Simulation summary

YNiBC (P4/nmm) was studied in r2SCAN + SOC (remark: The undoped crystal's own electrons and holes change the coefficient by 10 μV/K or more up to 10²¹ per cm³ at 300 K, up to 10²¹ at 600 K and up to 10²¹ at 900 K, and the second set's often at heavier doping and lower temperature too. Those values, of which some even have their sign reversed, hang on the overlap, and on giving electrons and holes the same relaxation time. r2SCAN can close a real gap. HSE06 gives these bands no gap), where its intrinsic conductivity normalised by the relaxation time τ at 300 K equals 230 ×10¹⁸ per Ω m s, its intrinsic conductivity normalised by the relaxation time τ at 600 K equals 230 ×10¹⁸ per Ω m s and its intrinsic conductivity normalised by the relaxation time τ at 900 K equals 230 ×10¹⁸ per Ω m s. Within r²SCAN, Pd2Au5In (Pbam) is found to have an optical reflectivity R at 450 nm of 52 %, an optical reflectivity R at 550 nm of 56 %, an optical reflectivity R at 633 nm of 64 % and an optical reflectivity R at 650 nm of 66 %.